Simulation summary

BaGePdSi2 (space group I4mm) / mBEEF / conventional cell volume: 203.0 Å³ / number of atoms in the cell: 10
FeCo<sub>2</sub>Pt (space group #123) / DFT-LDA / conventional cell volume: 45.92 Å³ / number of atoms in the cell: 4
iron disilicide (FeSi<sub>2</sub>) (space group #123) / HSE06 hybrid DFT / conventional cell volume (3 atoms): 36.02 Å³
Ta<sub>4</sub>Nb<sub>2</sub>C<sub>2</sub>N (space group #1) / DFT (PBEsol) / conventional cell volume (Z = 1): 121.2 Å³ / volume per atom: 13.47 Å³
cadmium metastannate (CdSnO<sub>3</sub>) (space group #155) / SevenNet-0 (machine-learned potential) / conventional cell volume (hexagonal axes, 30 atoms): 405.7 Å³
Pb<sub>2</sub>SeTe (space group #166) / PET-OMat-S (machine-learned potential) / conventional cell volume (hexagonal axes): 391.5 Å³ / number of formula units Z: 3
TaRu<sub>4</sub>Al<sub>3</sub> (space group #123) / OFR2 / conventional cell volume (8 atoms): 110.4 Å³ / volume per atom: 13.79 Å³
AgCuIn (space group #107) / TM / conventional cell volume: 98.13 Å³ / number of formula units Z: 2
Nb<sub>2</sub>MoAl (space group #131) / DFT-LDA / conventional cell volume: 126.9 Å³ / number of atoms in the cell: 8 / volume per atom: 15.87 Å³
Hg5STe4 (space group Imm2) / PET-MAD-S 1.6 (machine-learned potential) / conventional cell volume: 669.3 Å³ / number of atoms in the cell: 20
C7H7Br2N (space group P21/c) / r²SCAN+rVV10 / conventional cell volume: 790.8 Å³ / number of formula units Z: 4
Ta<sub>2</sub>Ir<sub>2</sub>InSb (space group #122) / r2SCAN meta-GGA / conventional cell volume (Z = 4): 475.0 Å³ / volume per atom: 19.79 Å³
chalcopyrite lithium thioindate / PET-OMAD-S (machine-learned potential) / conventional cell volume: 358.4 Å³ / number of atoms in the cell: 16
K<sub>2</sub>LaYO<sub>4</sub> (space group #10) / SCAN+rVV10 / conventional cell volume: 136.2 Å³ / number of atoms in the cell: 8 / volume per atom: 17.03 Å³
In<sub>6</sub>N<sub>2</sub>As<sub>3</sub>Sb (space group #156) / LAK / conventional cell volume (Z = 1): 314.3 Å³
Al<sub>5</sub>InAs<sub>6</sub> (space group #162) / HSE06 hybrid DFT / conventional cell volume (Z = 1): 226.9 Å³
In<sub>3</sub>AlP<sub>2</sub>As<sub>2</sub> (space group #8) / DFT-LDA / conventional cell volume: 396.7 Å³ / number of formula units Z: 2
Na<sub>2</sub>TeI<sub>6</sub> (space group #162) / MACE-MPA-0+D3(BJ) (machine-learned potential) / conventional cell volume (9 atoms): 359.2 Å³
CdZnSnTe4 (space group I-4) / r2SCAN meta-GGA / conventional cell volume (14 atoms): 479.2 Å³
GaTiPN4 (space group I-4) / r2SCAN meta-GGA / conventional cell volume: 166.3 Å³ / number of formula units Z: 2 / volume per atom: 11.88 Å³
HfSn<sub>2</sub>S<sub>6</sub> (space group #12) / DFT-LDA / conventional cell volume: 388.3 Å³ / number of atoms in the cell: 18
Ba<sub>7</sub>LuCu<sub>24</sub>O<sub>32</sub> (space group #69) / r²SCAN+U / conventional cell volume (Z = 4): 3694 Å³
CaPdSb (space group #194) / r²SCAN+SOC / conventional cell volume: 147.0 Å³ / number of formula units Z: 2 / volume per atom: 24.49 Å³
TiAu<sub>2</sub>Zn (space group #225) / r2SCAN meta-GGA / conventional cell volume: 259.2 Å³ / number of formula units Z: 4
Ag<sub>2</sub>MgF<sub>8</sub> (space group #124) / r2SCAN meta-GGA / conventional cell volume (22 atoms): 292.8 Å³ / volume per atom: 13.31 Å³
K<sub>3</sub>BiF<sub>6</sub> (space group #146) / DFT-LDA / conventional cell volume (hexagonal axes): 541.2 Å³ / number of atoms in the cell: 30
BaAuZn<sub>2</sub> (space group #166) / HSE06 hybrid DFT / conventional cell volume (hexagonal axes, 12 atoms): 309.7 Å³
Sr2Ir5Ga2 (space group R-3m) / r2SCAN meta-GGA / conventional cell volume (hexagonal axes, 54 atoms): 976.9 Å³
Al2Te3 (space group I41md) / r²SCAN+D3(BJ) / conventional cell volume (20 atoms): 692.3 Å³
Hf<sub>2</sub>SnGeO<sub>8</sub> (space group #12) / DFT (PBEsol) / conventional cell volume: 252.4 Å³ / number of formula units Z: 2
Ga<sub>4</sub>As<sub>3</sub>N (space group #215) / GFN1-xTB (tight binding) / conventional cell volume (Z = 1): 166.9 Å³
BaLaCuSe<sub>3</sub> (space group #62) / r²SCAN+rVV10 / conventional cell volume (Z = 4): 664.8 Å³